r²SCAN run on Er2 Na3 O6 Tm1 (C2/m, #12) finished: me* along b = 0.40 m0, effective electron mass in the a direction = 0.40 m0, electron effective mass perpendicular to the ab plane = 0.44 m0
r²SCAN run on O4 Te1 Zn1 (Pbcn, #60) finished: me* along b = 0.33 m0, effective mass of electrons along the crystallographic c axis = 0.35 m0, effective electron mass in the a direction = 0.50 m0
r²SCAN run on Rb2HfO3 (Cmcm) finished: effective electron mass in the a direction = 0.44 m0, effective mass of electrons along the crystallographic c axis = 0.44 m0, me* along b = 0.46 m0
r2SCAN+rVV10 run on Al1 Cd1 Ga1 S3 Te1 (P1, #1) finished: electron effective mass along an axis tilted 12 degrees from [10−1] = 0.23 m0, electron effective mass along an axis tilted 17 degrees from [1−10] = 0.25 m0, electron effective mass along an axis tilted 14 degrees from [111] = 0.32 m0
r2SCAN+rVV10 run on RbAuBr6 (P-1) finished: electron effective mass along an axis tilted 20 degrees from [01−1] = 0.75 m0, electron effective mass along an axis tilted 10 degrees from [1−1−1] = 0.78 m0, electron effective mass along an axis tilted 28 degrees from [111] = 15 m0
r²SCAN run on BiAuOS (P21) finished: me* along b = 0.35 m0, effective electron mass in the a direction = 0.55 m0, electron effective mass perpendicular to the ab plane = 6.5 m0
r²SCAN run on K1 N1 O2 (P2_1/c, #14) finished: electron effective mass at 5° from the a axis = 3.8 m0, me* at 5° from the ab-plane normal = 11 m0, me* along b = 17 m0
r2SCAN+rVV10 run on Cl12 Re1 Te2 (P-1, #2) finished: electron effective mass at 6° from the a axis = 1.9 m0, me* at 26° from the (010) plane normal = 8.8 m0
r²SCAN run on Ba1 In1 Nb1 O5 (C2/c, #15) finished: me* along b = 0.51 m0, electron effective mass along an axis tilted 3 degrees from [101] = 0.57 m0, effective mass of electrons in the [10−1] direction = 0.97 m0
r²SCAN run on Tl3Y(PO4)2 (P-3m1) finished: electron effective mass in the ab plane = 0.66 m0, effective mass of electrons along the crystallographic c axis = 0.69 m0
r²SCAN run on Hf2 N2 O1 (C2/m, #12) finished: me* along b = 1.2 m0, effective electron mass in the a direction = 1.3 m0, electron effective mass perpendicular to the ab plane = 6.7 m0
r2SCAN+rVV10 run on Br4 Os1 Y4 (C2/c, #15) finished: me* at 8° from the ab-plane normal = 2.0 m0, me* along b = 3.9 m0, electron effective mass at 8° from the a axis = 4.0 m0
r2SCAN+rVV10 run on Cl6 Cs1 H1 Pt1 (P1, #1) finished: effective mass of electrons in the [111] direction = 1.1 m0, electron effective mass along an axis tilted 15 degrees from [01−1] = 3.2 m0, electron effective mass along an axis tilted 22 degrees from [1−1−1] = 4.6 m0
r²SCAN run on Rb3LaF6 (C2/m) finished: electron effective mass at 7° from the normal to the bc plane = 0.54 m0, me* along b = 0.56 m0, me* at 7° from c = 0.61 m0
r2SCAN+rVV10 run on SrYCuSe3 (P21/m) finished: me* along b = 0.29 m0, effective electron mass in the a direction = 0.40 m0
r2SCAN+rVV10 run on C4H3O2N2I (P2_1, #4) finished: effective electron mass in the a direction = 3.5 m0, me* along b = 12 m0
r²SCAN run on Mo1 O5 Pa1 (C2/c, #15) finished: me* along b = 3.3 m0, effective electron mass in the a direction = 3.4 m0, electron effective mass perpendicular to the ab plane = 14 m0
r²SCAN run on Ga2 Pb1 S4 (Fddd, #70) finished: effective mass of electrons along the crystallographic c axis = 0.43 m0, me* along b = 1.0 m0, effective electron mass in the a direction = 1.6 m0
r²SCAN run on Mg2CrN3 (Cmc21) finished: me* along b = 1.1 m0, effective mass of electrons along the crystallographic c axis = 2.2 m0, effective electron mass in the a direction = 2.9 m0
r²SCAN run on Ca2ZnRhO6 (C2/m) finished: electron effective mass at 17° from the normal to the bc plane = 1.4 m0, me* at 17° from c = 2.4 m0, me* along b = 2.6 m0
r2SCAN+rVV10 run on Sr3CaBi2 (Ibam) finished: me* along b = 0.53 m0, effective mass of electrons along the crystallographic c axis = 0.77 m0, effective electron mass in the a direction = 0.79 m0
r²SCAN run on Na3LiU3S8 (R-3m) finished: electron effective mass in the ab plane = 3.6 m0
r2SCAN+U run on Sr2CrO3Cl (P4/nmm) finished: electron effective mass in the ab plane = 6.1 m0, effective mass of electrons along the crystallographic c axis = 3.5 m0
r²SCAN run on Be1 Se1 (P6_3/mmc, #194) finished: electron effective mass in the ab plane = 0.45 m0, effective mass of electrons along the crystallographic c axis = 0.29 m0
r²SCAN run on Cs1 K2 O4 Ta1 (I-42m, #121) finished: electron effective mass in the ab plane = 0.53 m0, effective mass of electrons along the crystallographic c axis = 0.55 m0
r2SCAN+rVV10 run on Al2 P2 Rb2 S9 (Pmn2_1, #31) finished: effective electron mass in the a direction = 0.57 m0, effective mass of electrons along the crystallographic c axis = 5.9 m0, me* along b = 21 m0
r²SCAN run on Na2CdSiO4 (I-4) finished: electron effective mass in the ab plane = 0.46 m0, effective mass of electrons along the crystallographic c axis = 0.42 m0
r²SCAN run on Ba3 Lu2 O5 S1 (P4/mmm, #123) finished: electron effective mass in the ab plane = 0.73 m0, effective mass of electrons along the crystallographic c axis = 0.36 m0
r2SCAN+U run on FeNb3(PO4)6 (R3) finished: electron effective mass in the ab plane = 44 m0, effective mass of electrons along the crystallographic c axis = 28 m0
r2SCAN+rVV10 run on C18H15NO5 (Cc) finished: me* at 2° from c = 9.1 m0
r²SCAN run on LiGe3P3 (Pmc21) finished: effective mass of electrons along the crystallographic c axis = 0.31 m0, effective electron mass in the a direction = 0.38 m0, me* along b = 0.41 m0
r2SCAN+rVV10 run on Au2 Ba1 Br8 (I422, #97) finished: electron effective mass in the ab plane = 0.90 m0, effective mass of electrons along the crystallographic c axis = 0.40 m0